Calculated properties

When orthorhombic Na2Sb(SO4)F3 in Cmce, #64 is calculated with r2SCAN, the cell volume is 1188 Å³ and the number of formula units Z is 8.

We ran SevenNet-0 (machine-learned potential) on CsGaCl3 in Fm-3m and found that its cell volume (40 atoms) is 1191 Å³.

We ran r2SCAN+U on tetragonal K2CoPdF6 in P4/mbm, #127 and found that its cell volume (Z = 2) is 285.6 Å³.

We ran r2SCAN on orthorhombic HfCuAl2 in Cmcm, #63 and found that its cell volume is 253.9 Å³ and its number of formula units Z is 4.